Computed values

Crystal, Space group, Case, measured, Functional, Remark, Result
Cu3TiSe4, P-43m, -, -, r²SCAN, -, interband ε2 (3 eV) 6.9; interband ε2 (5 eV) 3.1
Ba8P4OF2, I4/mmm, -, -, r2SCAN+rVV10 shifted to the HSE06 gap, -, refractive index at long wavelengths 2.57; electronic permittivity 6.62; refractive index at 589 nm 2.90; birefringence at long wavelengths 0.078; birefringence at 589 nm 0.008; onset of direct absorption at 1 per μm 1.44 eV
Sc5Pt2Sb, I4/mcm, -, -, r²SCAN, -, interband ε2 (0.5 eV) 68; interband ε2 (0.75 eV) 48; interband ε2 (1 eV) 37; interband ε2 (1.25 eV) 28; interband ε2 (1.5 eV) 21; interband ε2 (2 eV) 12
Li3Pa3VSe8, R-3m, -, -, r²SCAN, -, states at Fermi level with spin-orbit coupling 0.68 per eV per atom
Ta2MnB2, P4/mbm, -, -, r2SCAN+rVV10, -, shear modulus 210 GPa; Young's modulus 498 GPa
SrZn2Ti2O7, Imm2, -, -, r²SCAN, without LO-TO splitting, top optical phonon 747 cm⁻¹
BaMg2Al2N4, Cm, n-type carriers, -, HSE06 with spin–orbit coupling, -, Seebeck coefficient at 900 K (doping 1e+18 per cm³) -650 μV/K; Seebeck coefficient at 900 K (doping 1e+19 per cm³) -452 μV/K; Seebeck coefficient at 900 K (doping 1e+20 per cm³) -259 μV/K; Seebeck coefficient at 900 K (doping 1e+21 per cm³) -98 μV/K
CsZn4As3, P4/mmm, -, -, r²SCAN, -, "electrons per atom (filled shells, Cs 5p) 6.0; band centre from the valence band top (filled shells, Cs 5p) -9.43 eV; electrons per atom (filled shells, Zn 3d) 10; band centre from the valence band top (filled shells, Zn 3d) -7.50 eV; electrons per atom (filled shells, As 4s) 1.8; band centre from the valence band top (filled shells, As 4s) -10.88 eV"
cinnabar-type mercury selenide, -, "(11-20)-oriented surface, Se-terminated, with 2 Hg beneath, from the bulk band edges", HgSe (F-43m): surface ionisation energy = 5.8 eV (photoelectric threshold), r2SCAN+rVV10, -, surface ionization energy 5.8 eV
Sr6Nb2O11, P1, -, -, r²SCAN, -, powder d 0.60 pm/V; largest d with pump and harmonic polarised alike 0.95 pm/V; Miller ratio 0.029 pm/V
CaLaRh4, F-43m, -, -, r²SCAN, -, absorption of a small sphere in water (400 to 700 nm) 17 μm²/μm³; absorption of a small sphere in water (700 to 1350 nm) 3.1 μm²/μm³
PdPt2Cu6, R-3m, -, -, r²SCAN, -, "electrons per atom (filled shells, Pd 4d) 9.5; band centre from the Fermi level (filled shells, Pd 4d) -2.74 eV; electrons per atom (filled shells, Pt 5d) 9.2; band centre from the Fermi level (filled shells, Pt 5d) -3.01 eV; electrons per atom (filled shells, Cu 3d) 9.8; band centre from the Fermi level (filled shells, Cu 3d) -2.54 eV"
Mg2Al2Po5, P-3m1, -, -, r2SCAN+rVV10, -, "electrons per atom (filled shells, Al 3p) 1.8; band centre from the valence band top (filled shells, Al 3p) -4.78 eV; electrons per atom (filled shells, Po 6p) 4.7; band centre from the valence band top (filled shells, Po 6p) -2.49 eV"
film of Fm-3m SrS(100) on P-3m1 CaMg2N2(0001), -, -, -, r2SCAN+rVV10 with HSE06 band edges, -, valence offset (film less substrate) -1.51 eV; conduction offset (film less substrate) -1.40 eV
α-Li2IrO3, C2/m, "(010) surface, 4.2 Å film", -, GGA-PBEsol, -, work function 4.3 eV
Ni2NbAl, Fm-3m, "(111)-oriented surface, Ni-terminated, with Nb beneath and, on the other side, Al-terminated, with Ni beneath", -, r²SCAN, -, mean surface energy 2.39 J/m²; mean tensile surface stress averaged over directions 0.4 N/m
Ca6Mg7, R-3m, -, -, r²SCAN, -, interband ε2 (3 eV) 3.3; interband ε2 (5 eV) 3.0
Sr2Mg3Ga, R-3m, -, -, r²SCAN, -, interband ε2 (0.5 eV) 92; interband ε2 (0.75 eV) 54; interband ε2 (1 eV) 32; interband ε2 (1.25 eV) 18; interband ε2 (1.5 eV) 17; interband ε2 (2 eV) 11
KTlCdSnTe4, I222, -, -, r²SCAN, -, volume 34 Å³ per atom
AgMgAsO4, I-4, -, -, r²SCAN, -, elastic constant (C16) 1.8 GPa
AsTeSe4, C2/m, -, -, r2SCAN+rVV10, -, reflectance (450 nm) 54 %; reflectance (550 nm) 51 %; reflectance (633 nm) 46 %; reflectance (650 nm) 45 %
Fm-3m Al(100) on P2_1/c HfO2(111), -, -, -, r2SCAN+rVV10, -, shortest distance across 1.82 Å; interface dipole 0.818 eV
aluminum nitride (AlN), -, Ca_Al–H_i pair, -, r²SCAN, -, metastable transition level above valence band (0/-1) 4.76 eV; metastable transition level above valence band (-1/-2) 2.34 eV
ordered CdS0.6Te0.4, I-4m2, -1.5% uniaxial deformation along [001], -, r²SCAN, -, "energy relative to the unstrained cell 0.427 meV/atom; uniaxial stress, positive in tension -0.305 GPa"
K6BrF5, C2/m, -, -, r²SCAN, -, energy above hull 63 meV/atom; cohesive energy 3.61 eV/atom; density 2.62 g/cm³
MgFeVMo3O14, P2_1, -, -, r2SCAN+U, -, largest spin moment within a sphere 3.98 μB; mean spin splitting in the top 1 eV of filled states 0.009 eV; mean spin splitting in the bottom 1 eV of empty states 0.004 eV; best other order less best altermagnet -0.2 meV per magnetic atom
Ag2O(SO4), C2/m, -, -, r²SCAN, -, mean Bader basin volume (Ag) 17.9 Å³; mean Bader basin volume (S) 3.6 Å³; mean Bader basin volume (O) 14.8 Å³
YBr3, R-3, "sheet, 1 layer", -, rVV10, -, mean electron mass 1.17 electron masses
PbB2ZrO6, R-3, pressurized to 8 GPa, -, HSE, -, volume 12 Å³ per atom
C12H16Cl2N4Ni, P2_1/c, -, -, r2SCAN+rVV10, -, mean Bader charge (N) -1.18 e; mean Bader charge (H) 0.24 e; mean Bader charge (Ni) 1.15 e; mean Bader charge (C) 0.09 e; mean Bader charge (Cl) -0.72 e
actinium chloride (AcCl3), P6_3/m, Dy_Ac, -, r2SCAN+rVV10 with HSE06 band edges, -, zero phonon line (electron capture at charge +1) 5.32 eV; relaxation energy (electron capture at charge +1) 1.67 eV; mean phonon energy (electron capture at charge +1) 27 meV; lower bound on the Huang Rhys factor (electron capture at charge +1) 62.7; classical barrier to nonradiative capture (electron capture at charge +1) 1.99 eV; emission peak if radiative (electron capture at charge +1) 3.65 eV
Sc2Ga2GeO8, C2/m, "neutral Sc-on-Ga antisite, 26-atom cell", -, GW (G₀W₀@HSE06), -, calculated widest gap near the Fermi level 5.873 eV; calculated gap between filled and empty levels 5.873 eV